Simulation summary

With G₀W₀@r2SCAN (with r2SCAN's spin-orbit coupling added), we obtain for α-Zn2V2O7 in C2/c a calculated excess of the least direct gap over the band gap by G0W0 with spin-orbit coupling of 0.11 eV.